Calculated properties

LiBa2CuO4 (space group P4/mmm) by SevenNet-l3i5 (machine-learned potential) => elastic stiffness coefficient c$_{44}$ 40.62 GPa, maximum zone-centre phonon frequency ω$_{max}$ of the modelled cell 526.8 cm-1, Hill-averaged Poisson ratio 0.269, longitudinal sound speed in the polycrystalline material 4.906 km/s, transverse sound velocity v$_t$ of the polycrystalline aggregate 2.759 km/s, elastic Debye temperature θ$_D$ 363.4 K
KGeSb (space group P6$_3$mc, No. 186) by MACE-MPA-0 (machine-learned potential) => elastic stiffness coefficient c$_{44}$ 14.47 GPa, Hill-averaged Poisson ratio 0.275, longitudinal sound speed in the polycrystalline material 3.653 km/s, transverse sound velocity v$_t$ of the polycrystalline aggregate 2.037 km/s, elastic Debye temperature θ$_D$ 212.4 K
Hf$_4$GeC$_2$P (space group P$\bar{6}$m2, No. 187) by PET-OMAD-S (machine-learned potential) => elastic stiffness coefficient c$_{44}$ 134.5 GPa, Hill-averaged Poisson ratio 0.239, longitudinal sound speed in the polycrystalline material 5.117 km/s, transverse sound velocity v$_t$ of the polycrystalline aggregate 2.996 km/s, elastic Debye temperature θ$_D$ 399.2 K
Fe4CoAl2 (space group R-3m) by MACE-MPA-0 (machine-learned potential) => elastic stiffness coefficient c$_{44}$ 76.45 GPa, Hill-averaged Poisson ratio 0.263, longitudinal sound speed in the polycrystalline material 6.290 km/s, transverse sound velocity v$_t$ of the polycrystalline aggregate 3.567 km/s, elastic Debye temperature θ$_D$ 516.9 K
CuV$_3$Zr$_2$ (space group R$\bar{3}$m, No. 166) by PET-OMat-S (machine-learned potential) => elastic stiffness coefficient c$_{44}$ 43.09 GPa, Hill-averaged Poisson ratio 0.365, longitudinal sound speed in the polycrystalline material 5.079 km/s, transverse sound velocity v$_t$ of the polycrystalline aggregate 2.341 km/s, elastic Debye temperature θ$_D$ 310.1 K
ScLa$_4$ (space group I4/m, No. 87) by PET-MAD-S 1.6 (machine-learned potential) (remark: doubtful: it relaxed to a cell whose proportions differ from the given one's by over 8%) => elastic stiffness coefficient c$_{44}$ 15.76 GPa, Hill-averaged Poisson ratio 0.362, longitudinal sound speed in the polycrystalline material 2.853 km/s, transverse sound velocity v$_t$ of the polycrystalline aggregate 1.325 km/s, elastic Debye temperature θ$_D$ 137.7 K
Sn2TiS4Se2 (space group P3m1) by PET-MAD-S 1.6+D3(BJ) (machine-learned potential) => elastic stiffness coefficient c$_{44}$ 10.66 GPa, Hill-averaged Poisson ratio 0.252
In$_2$CuPd (space group P$\bar{6}$m2, No. 187) by PET-OMat-S (machine-learned potential) => elastic stiffness coefficient c$_{44}$ 50.07 GPa, Hill-averaged Poisson ratio 0.366, longitudinal sound speed in the polycrystalline material 3.790 km/s, transverse sound velocity v$_t$ of the polycrystalline aggregate 1.743 km/s, elastic Debye temperature θ$_D$ 221.2 K
Cu$_3$Ta$_4$ (space group P6/mmm, No. 191) by PET-MAD-S 1.6 (machine-learned potential) => elastic stiffness coefficient c$_{44}$ 93.24 GPa, Hill-averaged Poisson ratio 0.250, longitudinal sound speed in the polycrystalline material 4.702 km/s, transverse sound velocity v$_t$ of the polycrystalline aggregate 2.715 km/s, elastic Debye temperature θ$_D$ 362.5 K
MgGeN2 (space group P3m1) by PET-MAD-S 1.6 (machine-learned potential) => elastic stiffness coefficient c$_{44}$ 65.74 GPa, Hill-averaged Poisson ratio 0.246, longitudinal sound speed in the polycrystalline material 7.556 km/s, transverse sound velocity v$_t$ of the polycrystalline aggregate 4.383 km/s, elastic Debye temperature θ$_D$ 633.4 K